Q: What does optB86b-vdW give for CsTmCdTe3 [Cmcm]?
A: The unit-cell volume is 865.7 Å³ and the number of atoms in the cell is 24.

Q: What does PBEsol give for ScAlO3 [R32]?
A: The unit-cell volume (hexagonal axes, Z = 12) is 604.3 Å³.